Computed values

Task: estimate the r2SCAN+rVV10 result for the sodium lanthanum holmium selenide Na₃LaHo₂Se₆ (C2/m, #12) (remark: 4f levels left out).
Answer: energy above the convex hull 8 meV/atom and density ρ 5.41 g cm⁻³

Task: estimate the r2SCAN+U+rVV10 result for the manganese titanium oxide Mn₃TiO₈ (R3̄m, #166).
Answer: energy above the convex hull 122 meV/atom and density ρ 4.42 g cm⁻³

Q: What does r2SCAN+rVV10 give for Li2Tl2PaSe4 (C2/m)?
A: The energy above the convex hull is 18 meV/atom, the atomisation energy per atom is 4.02 eV per atom, the density ρ is 6.89 g cm⁻³ and the formation enthalpy with spin-orbit coupling is -1.142 eV per atom.

Task: estimate the r2SCAN+rVV10 result for C₁₈H₁₇NO₂S (P2₁, #4).
Answer: energy above the convex hull 186 meV/atom, atomisation energy per atom 5.03 eV per atom and density ρ 1.42 g cm⁻³

Q: What does r2SCAN+rVV10 give for C₁₄H₁₂Br₂N₈O₄Pd (P1̄, #2)?
A: The energy above the convex hull is 190 meV/atom, the atomisation energy per atom is 4.98 eV per atom and the density ρ is 2.33 g cm⁻³.

Q: What does DFT-r2SCAN give for the potassium lithium vanadium oxide K₂LiVO₄ (Cmc2₁, #36)?
A: The energy above the convex hull is 10 meV/atom, the atomisation energy per atom is 4.85 eV per atom and the density ρ is 2.69 g cm⁻³.

Task: estimate the r2SCAN+U+rVV10 result for Tl3AgMn2Cl8 (P-3m1).
Answer: energy above the convex hull 90 meV/atom, density ρ 4.69 g cm⁻³ and formation enthalpy with spin-orbit coupling -1.180 eV per atom

Q: What does r2SCAN+U give for the iron scandium indium oxide FeScIn₂O₆ (R3, #146)?
A: The energy above the convex hull is 55 meV/atom and the density ρ is 6.00 g cm⁻³.

Q: What does r2SCAN+U give for the sodium cobalt indium fluoride NaCo₂InF₈ (Cmmm, #65)?
A: The energy above the convex hull is 23 meV/atom and the density ρ is 4.40 g cm⁻³.

Q: What does DFT-r2SCAN give for the tantalum niobium ruthenium antimonide TaNbRu₂Sb₂ (Pm, #6)?
A: The energy above the convex hull is 0.0 meV/atom, the atomisation energy per atom is 5.84 eV per atom, the density ρ is 10.23 g cm⁻³ and the formation enthalpy with spin-orbit coupling is -0.495 eV per atom.

Task: estimate the DFT-r2SCAN result for the barium tin fluoride BaSnF₆ (Cmme, #67).
Answer: energy above the convex hull 75 meV/atom, atomisation energy per atom 4.62 eV per atom, density ρ 5.22 g cm⁻³ and formation enthalpy with spin-orbit coupling -3.291 eV per atom

Q: What does r2SCAN+rVV10 give for the rubidium silver gold arsenide Rb₄AgAuAs₂ (C2/m, #12)?
A: The energy above the convex hull is 0.0 meV/atom, the atomisation energy per atom is 2.58 eV per atom, the density ρ is 5.20 g cm⁻³ and the formation enthalpy with spin-orbit coupling is -0.525 eV per atom.